{"formula": "Sc3Ga4Al7", "sg": "C2/m", "xc": "r²SCAN", "conventional cell volume (Z = 2) [Å³]": 481.3, "volume per atom [Å³]": 17.19}
{"formula": "tetragonal Au3Ti", "sg": "I4/mmm", "xc": "MACE-MPA-0 (machine-learned potential)", "cell volume V (8 atoms) [Å³]": 139.2}
{"formula": "triclinic CrCoLa2O6", "sg": "P-1", "xc": "r2SCAN+U", "unit cell volume [Å³]": 118.9, "number of atoms in the cell": 10}
{"formula": "TiSiC2", "sg": "P63mc", "xc": "PET-OMat-S (machine-learned potential)", "volume of the unit cell (Z = 2) [Å³]": 95.42}
{"formula": "tetragonal V3Ag2La2O10", "sg": "I4/mmm", "xc": "PBE+U", "conventional cell volume (34 atoms) [Å³]": 425.7, "volume per atom [Å³]": 12.52}
{"formula": "tetragonal Mg2LaSi2", "sg": "P4/mmm", "xc": "r²SCAN", "cell volume [Å³]": 108.6, "number of formula units Z": 1}
{"formula": "monoclinic Hg3Cd2Se2Te3", "sg": "Cm", "xc": "Stillinger-Weber (force field)", "unit cell volume (20 atoms) [Å³]": 627.6}
{"formula": "orthorhombic Ga3Co3V2", "sg": "Immm", "xc": "r²SCAN", "cell volume (16 atoms) [Å³]": 193.8}
{"formula": "orthorhombic ZnCuTe2", "sg": "Pmc21", "xc": "GGA-PBE", "unit cell volume [Å³]": 219.7, "number of formula units Z": 2, "volume per atom [Å³]": 27.46}
{"formula": "orthorhombic ZnHf4N2", "sg": "Cmcm", "xc": "r²SCAN", "volume of the unit cell (Z = 4) [Å³]": 416.4, "volume per atom [Å³]": 14.87}
{"formula": "cubic Dy2O3", "sg": "Ia-3", "xc": "r²SCAN", "volume of the conventional unit cell (80 atoms) [Å³]": 1190}
{"formula": "Mg3Cu5As4", "sg": "P4mm", "xc": "GGA-PBE", "cell volume V (12 atoms) [Å³]": 195.7}